the monoclinic Ag2HgSiSeS3(010) surface [Cm, no. 8] was studied in the study of adsorption in HSE06 (starting from r2SCAN's structures) (remark: at this coverage), where its H adsorption energy (HSE06) equals 0.33 eV.